According to r2SCAN with spin–orbit coupling, valence-band holes in RbBS2 (space group R-3c, #167) has a Seebeck coefficient S at room temperature and doping concentration 1e+18 cm⁻³ of 567 μV K⁻¹, a Seebeck coefficient S at room temperature and doping concentration 1e+19 cm⁻³ of 370 μV K⁻¹, a Seebeck coefficient S at room temperature and doping concentration 1e+20 cm⁻³ of 183 μV K⁻¹ and a Seebeck coefficient S at room temperature and doping concentration 1e+21 cm⁻³ of 41 μV K⁻¹. According to r²SCAN, Li8ThO6 (space group R-3) has an E_above_hull of 59 meV/atom, a cohesive energy of 4.74 eV per atom, a density of 4.18 g/cc and a formation energy per atom including spin-orbit coupling of -2.367 eV per atom. According to r²SCAN, In3IrMgLa (space group Pmma, #51) has a La 5d contribution to N(EF) in states per eV per La atom of 0.60, a La 4f contribution to N(EF) in states per eV per La atom of 0.087, an Ir 5d contribution to N(EF) in states per eV per Ir atom of 0.38, an In 5s contribution to N(EF) in states per eV per In atom of 0.025 and an In 5p contribution to N(EF) in states per eV per In atom of 0.38. According to r²SCAN, PdSrO3 (space group Cmcm, #63) (at 300 K) has a median speed of the phonons responsible for heat conduction along the easiest heat-flow direction of 2.6 km s⁻¹ and a κ-weighted median phonon lifetime for transport along the most conductive direction of 11 ps.